{"formula": "Zr₂TiN₃", "sg": "Immm", "case": "isolated Si solute atom", "xc": "r2SCAN meta-GGA", "heat of solution of silicon on the nitrogen sublattice [eV]": 2.98, "heat of solution of silicon on the nitrogen sublattice at the solubility limit [eV]": 3.95, "volume change per Si atom substituting for N [Å³]": 13.7}